First-principles data

| crystal | symmetry | theory | result |
|---|---|---|---|
| K₁₀O₃Br₄ | I4/mmm | r2SCAN+rVV10 | mean Bader basin volume (K) 22.2 Å³; mean Bader basin volume (O) 20.3 Å³; mean Bader basin volume (Br) 49.0 Å³ |
| CsMnP | P4/nmm | r2SCAN+rVV10 | mean Bader basin volume (Cs) 35.9 Å³; mean Bader basin volume (Mn) 13.5 Å³; mean Bader basin volume (P) 29.5 Å³ |
| TiTaRh₂ | P4/mmm | r²SCAN | mean Bader basin volume (Ti) 8.8 Å³; mean Bader basin volume (Ta) 14.7 Å³; mean Bader basin volume (Rh) 18.5 Å³ |
| SnAs₂Po₄ | R3̄m | r2SCAN+rVV10 | mean Bader basin volume (As) 23.8 Å³; mean Bader basin volume (Sn) 26.7 Å³; mean Bader basin volume (Po) 35.6 Å³ |
| Li₂CeAcSe₄ | P2/m | r2SCAN+rVV10 | mean Bader basin volume (Li) 4.3 Å³; mean Bader basin volume (Ce) 21.2 Å³; mean Bader basin volume (Ac) 24.9 Å³; mean Bader basin volume (Se) 38.9 Å³ |
| YTe₂Se | Cmcm | r2SCAN+rVV10 | mean Bader basin volume (Y) 15.9 Å³; mean Bader basin volume (Te) 31.7 Å³; mean Bader basin volume (Se) 32.1 Å³ |
| C13H13BrCuN2O2 | P-1 | r2SCAN+rVV10 | mean Bader basin volume (N) 11.7 Å³; mean Bader basin volume (H) 6.0 Å³; mean Bader basin volume (Cu) 12.2 Å³; mean Bader basin volume (C) 9.7 Å³; mean Bader basin volume (O) 15.4 Å³; mean Bader basin volume (Br) 39.8 Å³ |
| Co₂CrO₅ | C2/c | r2SCAN+U | mean Bader basin volume (Co) 7.1 Å³; mean Bader basin volume (Cr) 6.9 Å³; mean Bader basin volume (O) 10.3 Å³ |
| BiCuRuO5 | C2/c | r2SCAN+U | mean Bader basin volume (Bi) 19.0 Å³; mean Bader basin volume (Cu) 12.3 Å³; mean Bader basin volume (Ru) 10.1 Å³; mean Bader basin volume (O) 12.9 Å³ |
| ZrAs₈O₁₈ | C2/c | r²SCAN | mean Bader basin volume (Zr) 9.8 Å³; mean Bader basin volume (As) 12.0 Å³; mean Bader basin volume (O) 14.7 Å³ |
| VCoPt | Cmcm | r²SCAN | mean Bader basin volume (V) 9.5 Å³; mean Bader basin volume (Co) 11.4 Å³; mean Bader basin volume (Pt) 18.6 Å³ |
| ordered Cs₀.₅Rb₀.₅PbBi | Imm2 | r2SCAN+rVV10 | mean Bader basin volume (Cs) 40.0 Å³; mean Bader basin volume (Rb) 30.9 Å³; mean Bader basin volume (Pb) 40.9 Å³; mean Bader basin volume (Bi) 44.8 Å³ |
| magnesium metaborate | C2/c | r²SCAN | mean Bader basin volume (Mg) 4.7 Å³; mean Bader basin volume (B) 1.2 Å³; mean Bader basin volume (O) 11.9 Å³ |
| Sr₂Rh₂Si | C2/c | r²SCAN | mean Bader basin volume (Sr) 19.7 Å³; mean Bader basin volume (Rh) 27.4 Å³; mean Bader basin volume (Si) 18.9 Å³ |
| PdCu₄Ga₄ | I4/mmm | r²SCAN | mean Bader basin volume (Pd) 16.5 Å³; mean Bader basin volume (Cu) 12.3 Å³; mean Bader basin volume (Ga) 14.0 Å³ |
| Y₃CoSn₂ | Pnma | r²SCAN | mean Bader basin volume (Y) 18.3 Å³; mean Bader basin volume (Co) 21.5 Å³; mean Bader basin volume (Sn) 38.4 Å³ |
| V₂Ni₈Pd | P1̄ | r²SCAN | mean Bader basin volume (V) 9.2 Å³; mean Bader basin volume (Ni) 11.3 Å³; mean Bader basin volume (Pd) 14.7 Å³ |
| La₂CuAgSi₂ | P6̄m2 | r²SCAN | mean Bader basin volume (La) 22.5 Å³; mean Bader basin volume (Cu) 18.3 Å³; mean Bader basin volume (Ag) 22.5 Å³; mean Bader basin volume (Si) 25.1 Å³ |
| Hf₃Pd₂Zn₇ | R3̄m | r²SCAN | mean Bader basin volume (Hf) 16.7 Å³; mean Bader basin volume (Pd) 18.5 Å³; mean Bader basin volume (Zn) 14.7 Å³ |
| Sc₅ZrN₄ | C2/m | r²SCAN | mean Bader basin volume (Sc) 14.5 Å³; mean Bader basin volume (Zr) 11.6 Å³; mean Bader basin volume (N) 14.4 Å³ |
| CaGa7 | C2/m | r²SCAN | mean Bader basin volume (Ca) 15.0 Å³; mean Bader basin volume (Ga) 20.6 Å³ |
| SrPd₂Au₃ | P6/mmm | r²SCAN | mean Bader basin volume (Sr) 18.6 Å³; mean Bader basin volume (Pd) 18.6 Å³; mean Bader basin volume (Au) 21.7 Å³ |
| BaBiO₂(NO₃) | Cm | r²SCAN | mean Bader basin volume (Ba) 24.5 Å³; mean Bader basin volume (Bi) 24.1 Å³; mean Bader basin volume (N) 5.9 Å³; mean Bader basin volume (O) 15.5 Å³ |
| CaLa | P3̄m1 | r²SCAN | mean Bader basin volume (Ca) 29.2 Å³; mean Bader basin volume (La) 47.4 Å³ |